DFT results

crystal, space group, system, theory, remark, result
AlGa3TiO8, Cm, -, GGA-PBEsol, -, mean clamped-ion dielectric constant 4.302; n∞ (orientational average) 2.074
Ga4Te3Se3, P1, -, r2SCAN+D4, -, mean clamped-ion dielectric constant 7.921; n∞ (orientational average) 2.814
Sr2Sb2O2S3, C2/m, "(001) in-plane biaxial strain of +2.4%, no out-of-plane cell relaxation", GGA-PBEsol, doubtful, mean clamped-ion dielectric constant 8.954; n∞ (orientational average) 2.992
CuPN2, I-42d, -, PBEsol+U, -, mean clamped-ion dielectric constant 5.961; n∞ (orientational average) 2.442; optical birefringence (extraordinary minus ordinary) -0.019
Bi2In2SO5, P1, -, r2SCAN+D3(BJ), -, mean clamped-ion dielectric constant 6.177; n∞ (orientational average) 2.485
BaSrHfPtO6, Cm, -, r²SCAN, -, mean clamped-ion dielectric constant 5.227; n∞ (orientational average) 2.286
Ga3AlPAs3, Pmm2, +0.75% axial strain in the [010] direction, GGA-PBEsol, doubtful, mean clamped-ion dielectric constant 11.96; n∞ (orientational average) 3.459
Ga4GeO4, I-4, -, r2SCAN+D3(BJ)-ATM, -, mean clamped-ion dielectric constant 5.574; n∞ (orientational average) 2.361
Sc4GeO8, C2/m, -, GGA-PBEsol, -, mean clamped-ion dielectric constant 4.442; n∞ (orientational average) 2.108
Au2CuPS4, I-4, -, r2SCAN+D3(BJ), doubtful, mean clamped-ion dielectric constant 10.71; n∞ (orientational average) 3.272
CdGa2O4, P-42m, +1.2% biaxial strain in the (001) plane, DFT-LDA, -, mean clamped-ion dielectric constant 4.032; n∞ (orientational average) 2.008
Zn2Cd2STe3, C2, -, r²SCAN, -, mean clamped-ion dielectric constant 7.290; n∞ (orientational average) 2.700
Cs2GaCl5, I4mm, -, HLE16, -, mean clamped-ion dielectric constant 2.163; n∞ (orientational average) 1.471; optical birefringence (extraordinary minus ordinary) -0.032
LuYO3, P2/m, -, GAM, -, mean clamped-ion dielectric constant 4.240; n∞ (orientational average) 2.059
scheelite LuVO4, -, "(110) in-plane biaxial strain of +1%, no out-of-plane cell relaxation", r2SCAN+D3(BJ)-ATM, -, mean clamped-ion dielectric constant 4.787; n∞ (orientational average) 2.188
Ti2N2O, I4/mmm, constrained to the Zr2N2O lattice, GGA-PBEsol, doubtful, mean clamped-ion dielectric constant 9.623; n∞ (orientational average) 3.102